Simulation summary

La6VO12 (lanthanum vanadium oxide) [R-3, No. 148] / r2SCAN / ΔHf -3.3 eV/atom
grossular (Al2Ca3Si3O12) / rev-vdW-DF2 / ΔHf -3.2 eV/atom [measured: formation enthalpy = -6646.2 kJ/mol (grossular, 298 K)]
C8H14O6Te2 [P-1] / r²SCAN+D3(BJ) / ΔHf -0.5 eV/atom
ordered AuIn0.5Ga0.5Te2 [I-42m, No. 121] / PET-OMAD-S (machine-learned potential) / ΔHf -0.1 eV/atom
Ba-Ir-Ga compound BaIr2Ga9 [P6/mmm, No. 191] / r2SCAN / ΔHf -0.5 eV/atom
C15H15Cl5Cu5N3S3 [Cm, No. 8] / r²SCAN+rVV10 / ΔHf -0.2 eV/atom
C18H10F2N2O4 [P-1, No. 2] / SevenNet-l3i5 (machine-learned potential) (remark: doubtful: it includes the strain energy of another functional's geometry) / ΔHf -0.3 eV/atom
Sc2NbSi2 [P4/mbm] / r2SCAN / ΔHf -0.7 eV/atom
C32H30N2O8 [P1] / r²SCAN+rVV10 / ΔHf -0.2 eV/atom
KTlO (potassium thallium oxide) [R-3m, No. 166] / LDA / ΔHf -1.0 eV/atom
C12H8N2O4S2 [C2/c, No. 15] / r²SCAN+rVV10 / ΔHf 0.0 eV/atom
In2GeS [R-3m, No. 166] / HSE06 / ΔHf -0.1 eV/atom
Sc2MoN4 (scandium molybdenum nitride) [Fd-3m, No. 227] / r2SCAN / ΔHf -1.3 eV/atom
KNaRuBr6 (potassium sodium ruthenium bromide) [P312, No. 149] / r²SCAN+rVV10 / ΔHf -1.0 eV/atom
C8H7N3O2 [P-1, No. 2] / r²SCAN+rVV10 / ΔHf -0.2 eV/atom
ordered VPtSe2.5Te1.5 [P3m1, No. 156] / optB88-vdW (remark: doubtful: it includes the strain energy of another functional's geometry) / ΔHf -0.4 eV/atom